## trigonal MgAg₂ZnIn (P3m1, #156)
r²SCAN results
size of the Zn NMR quadrupolar coupling CQ: 14.3 MHz
highest nuclear quadrupole resonance frequency of zinc: 4.30 MHz
In-site Vzz: -13.2 ×10²¹ V/m²
ηQ(In): 0.00
size of the In NMR quadrupolar coupling CQ: 246 MHz
highest nuclear quadrupole resonance frequency of indium: 41.0 MHz

## pure-silica chabazite (SiO2) (R-3m)
r²SCAN+rVV10 results
density ρ: 1.52 g/cm3
energy relative to competing phases: 50 meV per atom
cohesive energy (E_coh): 6.51 eV/atom
observed: SiO2 (amorphous, fused quartz): density 2200 kg/m³ (298 K); SiO2 (quartz, P3121): cohesive energy 1851 kJ/mol (0 K)

## orthorhombic Rh₃Pt₃Zn₂ (Pmmm, #47)
r²SCAN results
ħω_p (intraband, unscreened): 5.54 eV
minimum Drude plasma frequency over polarization directions: 5.02 eV
lowest plasmon energy: 20.32 eV
plasmonic FOM (−Re ε/Im ε) at 633 nm: 1.1
percentage of solar radiation absorbed by an opaque slab: 25 %
light transmittance τv of a 10 nm layer: 21 %

## trigonal Tl₃Mg₂SnF₉ (P-3m1, #164)
HSE results
calculated lowest direct bandgap: 4.31 eV
calculated band gap with SOC: 3.99 eV
calculated spin-orbit-corrected direct band-gap energy: 4.07 eV

## ZrTi3Au4 (P4mm)
HSE results
calculated bandgap: 0.00 eV

## Rb3K2HgSb2 (R-3m)
PET-OMAD-S (machine-learned potential) results
softest optical mode frequency at q = 0 (negative if unstable): 32.05 cm^-1

## monoclinic Na₂Pb₃ThSe₆ (C2/m, #12)
r²SCAN shifted to the HSE06 gap+SOC results
calculated absorption onset relative to the band gap: 0.18 eV
direct absorption onset at α = 10 μm⁻¹: 2.51 eV
optical absorption coefficient for vertical transitions at a wavelength of 589 nm: 1.2 per μm
ideal solar cell efficiency η (thickness L = 0.5 μm, direct absorption): 21.0 %

## alpha-V2O5 (Pmmn), Cl on O's site, site 4e at 0.25 0.1 0.49
r²SCAN+rVV10 with HSE06 band edges results
remark: further charges may be stable
E(+/0) - E_VBM: 2.75 eV
E_CBM - E(+/0): 0.51 eV

## tetragonal ordered Hf₀.₇₅Zr₀.₂₅TaN (I4mm, #107)
PET-OMat-S (machine-learned potential) results
average volume per atom: 14.3 Å³ per atom

## La2Pt8NiPd (P-6m2)
PET-OMat-S (machine-learned potential) results
Hill shear modulus: 72.19 GPa
polycrystalline Young's modulus (Hill): 189.1 GPa
highest phonon frequency at q = 0 for the cell used in the calculation: 255.7 cm^-1
energy relative to the composition-weighted average of LaPt₄Ni and LaPt₄Pd in their P6/mmm forms: 14.13 meV per atom
Poisson's ratio (Voigt–Reuss–Hill average): 0.310
longitudinal acoustic velocity (polycrystalline average): 4.181 km s⁻¹

## orthorhombic Zr₃Zn₃Ga (Imm2, #44)
r²SCAN results
average Bader charge of Zr: 1.16 e
average Bader charge of Zn: -0.88 e
average Bader charge of Ga: -0.86 e

## tetragonal CaLaAg₄Si₄ (P4/mmm, #123)
r²SCAN results
modulus of elasticity in shear: 51.8 GPa
Young's modulus (Y): 131 GPa
Poisson's ratio (μ): 0.26
density ρ: 6.18 g/cm3
bulk modulus B: 91.0 GPa
A^U: 0.14

## Ca2(AsO4)Cl (Pbcm), at 300 K
r²SCAN results
lattice thermal conductivity: 2.3 W m-1 K-1
phonon thermal conductivity of the isotopically pure crystal: 2.3 W m-1 K-1
κL at 100 nm grain size: 2.0 W m-1 K-1
thermal diffusivity of the lattice: 1.1 mm²/s
constant-volume heat capacity: 2.12 MJ/(m³ K)
heat-capacity-weighted anharmonic phonon linewidth as a percentage of frequency: 2.7

## Hf2Ti2C3N (R-3m), (11-20) surface, 6.3 Å film
HSE results
remark: doubtful: it includes the strain energy of another functional's geometry
surface energy σ: 3.33 J m-2

## amorphous In91Sn9 oxide
r²SCAN+rVV10 results
remark: a learned potential made the glass
electronic dielectric constant: 4.55
ε_static: 15.9

## P63/m Ba4Ta2O9(10-12) on I41/amd ScPO4(100)
r²SCAN+rVV10 results
W_sep: 0.643 J m-2
closest atomic contact across the interface: 1.92 Å
potential step due to the interface dipole: -1.02 eV